Simulation summary

| formula | symmetry | functional | remark | top zone-centre optical mode [1/cm] |
|---|---|---|---|---|
| diyttrium trisulfide (Y2S3) | Fddd | r²SCAN | without LO-TO splitting | 330 |